Calculated properties

r²SCAN run on Ru2HfGa (space group P4/mmm) finished: formation enthalpy = -0.64 eV atom⁻¹
RPBE run on Fe3Ni12Ge (114) (space group P4/mmm, no. 123) finished: ΔE_ads of undissociated H2O at the RPBE level = -0.16 eV
GGA-PBEsol run on TiTaW2Mo4 (space group P4/mmm, no. 123) finished: second-order elastic constant C33 = 448.0 GPa, second-order elastic constant C44 = 92.48 GPa, polycrystalline Poisson's ratio ν (Hill average) = 0.316, vL (polycrystal) = 5.587 km/s, transverse wave speed cT in a polycrystalline solid = 2.896 km/s, Debye temperature from elastic constants = 386.2 K
the spin-polarised Bethe-Salpeter equation (on G0W0's levels from HSE06) run on MnVO4 (space group Imma, no. 74) finished: lowest d-d exciton energy (BSE) = 1.83 eV
PBEsol+DMFT at 600 K with a fixed double counting, paramagnetic run on Cr3NiSi4 (space group R3, no. 146), double counting: fixed, bands: pbesol, kelvin: 600 finished: PM-state E_gap (DMFT) = 0.0 eV, m*/m_band (DMFT) = 1.55, DMFT Sommerfeld coefficient Cel/T per formula unit = 28.1 mJ/(mol K²), largest screened local moment along one axis from paramagnetic DMFT = 0.58 μB, largest equal-time local moment along one axis in DMFT = 2.03 μB
r2SCAN with HSE06 band edges run on MgSO4 (space group Cmcm), Zn on Mg's site, in the growth that favours it most finished: formation energy with the Fermi level at midgap = 0.07 eV
r2SCAN+rVV10, by a search for non-collinear orders run on K3V3O8 (space group P-3m1, no. 164) finished: net magnetic moment (non-collinear calculation) = 0.00 μB per formula unit
r2SCAN+rVV10 with HSE06 band edges run on ML SnSe/PtTe2 interface (remark: this method failed a lab check: a barrier's change between two contacts, against spectra) finished: electron injection barrier = 0.941 eV, hole injection barrier = 0.604 eV
r²SCAN run on Zr5Sn3P (0001) (space group P63/mcm, no. 193), Zr3Sn3-terminated, with Zr2P beneath and, on the other side, Zr2P-terminated, with Zr3Sn3 beneath finished: average surface energy = 1.64 J/m2, average isotropic surface stress (positive = tensile) = 1.3 N/m
r²SCAN run on Rb2Sn2O3 (space group R-3m, no. 166) finished: energy above the hull (EAH) = 0.0 meV atom⁻¹, atomisation energy per atom = 3.93 eV atom⁻¹, D_calc = 4.65 g/cc, E_form (SOC) = -1.565 eV atom⁻¹
r2SCAN+rVV10 run on Cs2(N3)Br (space group P4/mbm, no. 127) finished: avg. Bader vol. (Cs) = 36.1 Å^3, avg. Bader vol. (N) = 14.9 Å^3, avg. Bader vol. (Br) = 43.0 Å^3
r²SCAN run on LaY2Ni (space group Cmcm, no. 63) finished: μ0M = 0.10 T, spin polarisation P(EF) = 28 %
r²SCAN run on Sr2Pd6Bi (space group C2/m, no. 12) finished: bulk modulus B = 90 GPa
r²SCAN run on SrNiCuSi (space group P-6m2, no. 187) finished: plasma energy = 5.00 eV, rms band velocity at the Fermi level = 6.17 ×10⁵ m/s, ρλ = 13.8 ×10⁻¹⁶ Ω m², smallest intraband plasma frequency = 1.69 eV, largest principal plasma frequency = 6.01 eV, resistivity–mean free path product along the best axis = 9.72 ×10⁻¹⁶ Ω m²
r²SCAN run on Cu2AgAu6 (space group C2/m, no. 12) finished: L* = 83, CIELAB red-green coordinate a* = 4, CIE 1976 b* coordinate = 14, colour coordinate C* (CIELAB) = 14
r²SCAN run on Nd2O2Te (space group I4/mmm, no. 139), temp. 600 K finished: lattice thermal conductivity κL = 3.3 W m-1 K-1, monoisotopic lattice thermal conductivity = 3.3 W m-1 K-1, lattice thermal conductivity κL for 100 nm grains = 2.8 W m-1 K-1, lattice contribution to the thermal diffusivity = 1.8 mm²/s, CV/V = 1.87 MJ/(m³ K), mode-heat-capacity-weighted average anharmonic linewidth as a percentage of frequency = 3.1